Simulation summary

[GGA-PBEsol] CuRh₃ [I4/mmm, no. 139], lattice fixed to that of IrRh₃: ρ(300 K) = 14.7 μΩ-cm